1. Fr2ErAgBr6 in #225: r²SCAN+rVV10 distance to the next valence band 0.00 eV
2. RbScO2 in #166: r²SCAN distance to the next valence band 0.00 eV
3. MgCd2P2 in P-3m1: r²SCAN distance to the next valence band 0.00 eV
4. CsLaZn2Cl8 in #148: r²SCAN+rVV10 distance to the next valence band 0.00 eV
5. Cs3B6H12S4Br in #186: r²SCAN distance to the next valence band 0.00 eV
6. ZnTe6O13 in #148: r²SCAN distance to the next valence band 0.00 eV
7. RbLiHfS3 in #63: r²SCAN distance to the next valence band 0.06 eV
8. ordered Cs0.5K1.5O in #224: r²SCAN+rVV10 distance to the next valence band 0.00 eV
9. ordered Mg0.4Cd0.2Zn0.4S in #119: r²SCAN distance to the next valence band 0.00 eV
10. ordered Na2Se0.8S0.2 in #87: r²SCAN+rVV10 distance to the next valence band 0.00 eV
11. LiB6C in Amm2: r²SCAN distance to the next valence band 0.10 eV
12. Li2HgP4O12 in #14: r²SCAN distance to the next valence band 0.00 eV
13. ordered Mg0.5Cd0.25Zn0.25O in #121: r²SCAN distance to the next valence band 0.00 eV
14. Cs2Tl2SnBr6 in C2/m: r²SCAN+rVV10 distance to the next valence band 0.68 eV
15. KSm(SO4)2 in #2: r²SCAN distance to the next valence band 0.01 eV
16. Rb2B4O5(OH)4·H2O in #2: r²SCAN distance to the next valence band 0.00 eV
17. Tl3Sm2BiSe6 in #12: r²SCAN+rVV10 distance to the next valence band 1.04 eV
18. Lu2Ge2O7 in #92: r²SCAN distance to the next valence band 0.00 eV
19. Pd2OCl2 in #141: r²SCAN distance to the next valence band 0.00 eV
20. M′-type SmTaO4: r²SCAN distance to the next valence band 0.12 eV
21. Th2N2Se in #164: r²SCAN distance to the next valence band 0.71 eV
22. Cs2ZrBr2F4 in #139: r²SCAN+rVV10 distance to the next valence band 0.00 eV
23. CsKHfO3 in Cmcm: r²SCAN distance to the next valence band 0.04 eV
24. Sr3LaBi3 in #198: r²SCAN+rVV10 distance to the next valence band 0.00 eV